{"compound": "MgInAlSe4 (magnesium indium aluminum selenide)", "space_group": "#82", "method": "r2SCAN+rVV10 and r2SCAN", "largest shear thickness coupling k2 [%]": 2.8, "largest clamped film e31f [C/m²]": 0.23, "largest harvesting figure [GPa]": 0.74}
{"compound": "Mn3VSe4 (manganese vanadium selenide)", "space_group": "#215", "method": "r2SCAN+U+rVV10 and HSE06", "largest shear thickness coupling k2 [%]": 1.7, "largest clamped film e31f [C/m²]": 0.13, "largest harvesting figure [GPa]": 0.25}